Computed values

When triclinic C14H15ClN2OPd (P-1) is calculated with r2SCAN+rVV10, the cell volume V (68 atoms) is 689.5 Å³.
When tetragonal Ti2TaNbRu2Al10 (I4/mmm) is calculated with SOGGA, the cell volume is 482.4 Å³ and the number of atoms in the cell is 32.
We ran r2SCAN+rVV10 on hexagonal TaNb2Se5 (P63/mmc) and found that its cell volume (16 atoms) is 337.9 Å³.
When AlB2-type TiB2 (P6/mmm) is calculated with r²SCAN, the unit cell volume (Z = 1) is 25.62 Å³ and the volume per atom is 8.540 Å³.
When tetragonal Lu2BiO2 (I4/mmm) is calculated with r²SCAN, the volume of the conventional unit cell (Z = 2) is 190.0 Å³.
We ran LDA on orthorhombic Sb2S3 and found that its unit cell volume (20 atoms) is 454.2 Å³.
We ran r²SCAN on tetragonal YbNi2As2 (I4/mmm) and found that its conventional cell volume is 158.9 Å³, its number of atoms in the cell is 10 and its volume per atom is 15.89 Å³.
When hexagonal TaNbC2 (P-6m2) is calculated with PET-MAD-S 1.6 (machine-learned potential), the unit cell volume is 46.62 Å³, the number of atoms in the cell is 4 and the volume per atom is 11.66 Å³.
When monoclinic CsVTe2 (C2/c) is calculated with PET-OMat-S (machine-learned potential), the conventional cell volume is 670.2 Å³, the number of atoms in the cell is 16 and the volume per atom is 41.89 Å³.
When LiO8 (F222) is calculated with SevenNet-l3i5 (machine-learned potential), the cell volume is 356.3 Å³ and the number of formula units Z is 4.
When orthorhombic Zr3FeN (Cmcm) is calculated with r²SCAN, the unit cell volume is 328.0 Å³ and the number of atoms in the cell is 20.
We ran PBEsol on tetragonal TiTaRuCu (P4mm) and found that its unit cell volume (Z = 1) is 58.10 Å³.
We ran PBEsol on InAlNSb (P3m1) and found that its volume of the unit cell is 85.44 Å³ and its number of formula units Z is 1.
When CsMgCl3 (P63/mmc) is calculated with CHGNet 0.3.0 (machine-learned potential), the cell volume (10 atoms) is 303.7 Å³.
When monoclinic Sn2Se3S (C2) is calculated with r2SCAN+rVV10 (remark: doubtful: it relaxed to a cell whose proportions differ from the given one's by over 8%), the unit cell volume is 356.0 Å³, the number of formula units Z is 2 and the volume per atom is 29.67 Å³.
We ran PBEsol on hexagonal LaYO3 (P-6m2) and found that its unit cell volume (Z = 1) is 101.3 Å³.
When full-Heusler Co2FeGe is calculated with HSEsol, the unit cell volume is 181.1 Å³, the number of formula units Z is 4 and the volume per atom is 11.32 Å³.
When monoclinic Pd3NiGe2Si2 (Pm) is calculated with MACE-MPA-0 (machine-learned potential), the volume of the conventional unit cell is 119.1 Å³ and the number of formula units Z is 1.
We ran PET-OMat-S (machine-learned potential) on NbWMo2 (Immm) and found that its volume of the unit cell is 131.6 Å³ and its number of formula units Z is 2.
We ran SevenNet-0 (machine-learned potential) on Al2CO (I-42d) and found that its volume of the conventional unit cell is 183.4 Å³ and its number of formula units Z is 4.
We ran r2SCAN+U on monoclinic La4Cu3WO12 (P21/c) and found that its unit-cell volume (40 atoms) is 515.6 Å³.
We ran BEEF-vdW on tetragonal TaVC2 (P4/mmm) and found that its unit cell volume is 41.13 Å³, its number of atoms in the cell is 4 and its volume per atom is 10.28 Å³.
We ran PET-OMAD-S (machine-learned potential) on monoclinic AgHgSbS3 (Cc) and found that its unit cell volume is 538.9 Å³, its number of atoms in the cell is 24 and its volume per atom is 22.45 Å³.
When trigonal CoNi4Ru2Al4 (P3m1) is calculated with PBEsol, the volume of the unit cell is 138.2 Å³, the number of formula units Z is 1 and the volume per atom is 12.57 Å³.
When monoclinic CaIn2Pb2 (C2/m) is calculated with r²SCAN, the unit-cell volume is 285.7 Å³ and the number of atoms in the cell is 10.
When rhombohedral Ga2Al3PAs4 (R3m) is calculated with HSE06, the cell volume (hexagonal axes) is 672.8 Å³, the number of formula units Z is 3 and the volume per atom is 22.43 Å³.
We ran AM05 on cubic CaLa2O4 (Fd-3m) and found that its unit-cell volume is 1031 Å³ and its number of formula units Z is 8.
We ran optB88-vdW on monoclinic HfPtS4 (P2/m) and found that its unit-cell volume is 123.1 Å³ and its number of atoms in the cell is 6.
We ran PBEsol on monoclinic La5Si4 (C2/m) and found that its conventional cell volume (18 atoms) is 464.3 Å³ and its volume per atom is 25.80 Å³.
When monoclinic K2V2O5 (C2/m) is calculated with r2SCAN+U, the unit cell volume (Z = 2) is 267.5 Å³ and the volume per atom is 14.86 Å³.
When orthorhombic Y4Ga3Sn (Pmm2) is calculated with r²SCAN, the conventional cell volume is 198.5 Å³ and the number of formula units Z is 1.
We ran r²SCAN on tetragonal Li2SrGeS4 (I-42m) and found that its unit cell volume (16 atoms) is 337.0 Å³ and its volume per atom is 21.06 Å³.